Calculated properties

According to r²SCAN, RhPS [Pca21] has a 11 component of the elastic stiffness tensor in Voigt notation of 382 GPa, a 12 component of the elastic stiffness tensor in Voigt notation of 66.7 GPa, a 13 component of the elastic stiffness tensor in Voigt notation of 69.0 GPa, a 22 component of the elastic stiffness tensor in Voigt notation of 362 GPa, a 23 component of the elastic stiffness tensor in Voigt notation of 65.1 GPa and a 33 component of the elastic stiffness tensor in Voigt notation of 389 GPa. According to r²SCAN, Y2CuGe2 [C2/m] has a 46 component of the elastic stiffness tensor in Voigt notation of 3.5 GPa. At the r2SCAN+U level, Li2Al2CrSbO8 [Cm] shows an electron effective mass along a direction 12° from the reciprocal axis c* of 0.83 m_0 and an effective mass of electrons in the plane perpendicular to that direction of 0.67 m_0. According to r2SCAN+U, YMoO3 [Pnma] (T = 300 K) has a 50% quantile of the κL-weighted phonon frequency distribution for a 100 nm grain size of 123 cm-1 and a 90% quantile of the κL-weighted phonon frequency distribution for a 100 nm grain size of 501 cm-1. According to HSE, Mg2Hg2SSe3 [P3m1] (-1% biaxial strain in the (10-10) plane) (remark: without LO-TO splitting) has a highest optical phonon frequency at Γ of 351 cm-1. According to MACE-MPA-0 (machine-learned potential), Zr3NbAl2C2 [P-3m1] (ordered, space group P-3m1, 17% unlike pairs) has a formation energy per atom of -0.66 eV/atom. At the r²SCAN level, Cu4O3 [I4_1/amd] (T = 600 K) shows a frequency at 50% cumulative lattice thermal conductivity of 65 cm-1 and a frequency at 90% cumulative lattice thermal conductivity of 204 cm-1. At the r2SCAN+rVV10 level, Fm-3m Pt(111) on Pbcn FeAl3Si2(110) shows a work per unit area to separate the interface into two free surfaces of 4.47 J m⁻², a closest atomic contact across the interface of 2.29 Å and a work function difference (Pt minus FeAl3Si2) of 1.23 eV. At the r²SCAN level, CoZnB [Cmcm] shows a formation energy per atom of -0.11 eV/atom. According to r2SCAN+D3(BJ)-ATM, Hf2IrRh [Fm-3m] has a DOS within ~0.2 eV of EF of 0.780 states/eV per atom and a mean Fermi velocity ⟨vF⟩ of 5.236 10⁵ m/s. According to r²SCAN, Hf2MoSi2 [C2/m] has a DOS within ~0.2 eV of EF of 0.477 states/eV per atom. At the r²SCAN level, Al5Sn [Cmmm] shows an electrical resistivity at 300 K of 5.0 μΩ·cm. At the r²SCAN level, Y2ScAl2 [P4/mbm] shows a 11 component of the elastic stiffness tensor in Voigt notation of 117 GPa, a 12 component of the elastic stiffness tensor in Voigt notation of 33.4 GPa, a 13 component of the elastic stiffness tensor in Voigt notation of 51.9 GPa, a 33 component of the elastic stiffness tensor in Voigt notation of 85.4 GPa, a 44 component of the elastic stiffness tensor in Voigt notation of 61.5 GPa and a 66 component of the elastic stiffness tensor in Voigt notation of 54.6 GPa. At the EAM (force field) level, hcp Ag [P6_3/mmc] (+2% (11-20) biaxial strain) shows a minimum optical phonon frequency ω_min at the Γ point (imaginary modes negative) of 67.36 cm-1. According to r²SCAN, NH4Cu(HSeO3)2Cl [Pnma] has an energy offset ΔE to the next same-spin valence band of 0.00 eV. At the GGA-PBEsol level, a Zr substitutional on Hg in Cu2HgSnTe4 [I-42m] (1/4 substitution) (remark: doubtful: it includes the strain energy of another functional's geometry) shows a substitution energy of -0.46 eV. At the r²SCAN level, Hf2TiPt9 [P4/mmm] shows a Bader volume averaged over Hf sites of 11.3 Å^3, a Bader volume averaged over Ti sites of 8.9 Å^3 and a Bader volume averaged over Pt sites of 17.5 Å^3. At the r2SCAN + spin-orbit coupling level, SnS [I4/m] shows a spin splitting ΔEVB of 0.00 meV, an α (VB spin splitting) of 0.00 eV Å, a conduction-band spin splitting of 0.00 meV and a spin-splitting parameter α of the conduction band of 0.00 eV Å. At the r2SCAN + spin-orbit coupling level, RbK2VSe4 [I-42m] shows an Eg (r2SCAN+SOC) of 1.27 eV. According to HSE, electrons in the conduction band of PrP5 [P2_1/m] has a Seebeck coefficient at 900 K and a carrier concentration of 1e+18 cm⁻³ of -176 μV K⁻¹, a Seebeck coefficient at 900 K and a carrier concentration of 1e+19 cm⁻³ of -317 μV K⁻¹ and a Seebeck coefficient at 900 K and a carrier concentration of 1e+20 cm⁻³ of -173 μV K⁻¹. At the r2SCAN+rVV10 level, the 2D heterostructure WSi2N4/In2Se3-oct shows a binding energy between the layers of 16.77 meV/Å^2, an interlayer distance of 3.414 Å and a potential step due to the interface dipole of -0.536 eV. According to r²SCAN, La2PdCu5 [Cmcm] has a Vzz at the Pd nucleus of 10.7 ×10²¹ V/m², an asymmetry parameter η of the Pd EFG tensor of 0.34, a magnitude of the Pd quadrupole coupling constant of 170 MHz and a highest zero-field quadrupole resonance frequency of the Pd nuclei of 49.9 MHz. According to PBEsol+SOC, Mn2Ti2CSi2 [I4/mmm] has a DOS within ~0.2 eV of EF of 0.742 states/eV per atom, a largest local spin magnetic moment μ_spin of 0.832 Bohr magnetons and a maximum absolute m_orb over all atomic sites of 0.006 Bohr magnetons. At the MACE-MPA-0 (machine-learned potential) level, HfTiPd [P4/nmm] shows a cell volume per atom of 17.8 A^3/atom. At the r²SCAN level, Ta2AlC MAX phase shows a temperature coefficient of resistivity at room temperature of 0.41 % per K, a specific electrical resistance at 77 K of 1.7 μΩ·cm, a 8 nm wire resistivity at room temperature along the best of three axes of 18 μΩ·cm, a current-weighted electron mean free path at room temperature of 11 nm, a Drude relaxation time at room temperature of 15 fs and an electronic thermal conductivity from the Wiedemann–Franz law at room temperature of 55 W m-1 K-1. At the r²SCAN level, Mo3B2 [P4/mbm] shows an a-axis resistivity at room temperature of 19 μΩ·cm and an electrical resistivity along the c axis at room temperature of 28 μΩ·cm. At the GW (G0W0 from PBE) level, CaY2SnO6 [R3] (+4.5% biaxial strain in (10-10), no Poisson relaxation) shows a computed electronic band gap of 4.65 eV. According to r²SCAN, Y5Cu4Au [P4/mmm] has a N(EF) with SOC of 0.53 per eV per atom. According to r²SCAN, Ta2VSb [Ama2] has a G-modulus of 89.3 GPa, a tensile modulus of 232 GPa, a Poisson's ratio ν of 0.30, a density of 12.9 g/cm³, a bulk modulus B of 193 GPa and an A^U of 0.60. At the DD-r2SCANH with spin-orbit coupling level, LiNbO2 [P6_3/mmc] shows a computed electronic band gap of 2.44 eV. At the HSE level, Cs3Rb3CdBr8 [R-3m] shows a computed electronic band gap of 4.56 eV. According to r²SCAN, Cd15SnTe16 [I-43m] has a density of 5.56 g/cm³ and an atomisation energy per atom of 2.26 eV/atom.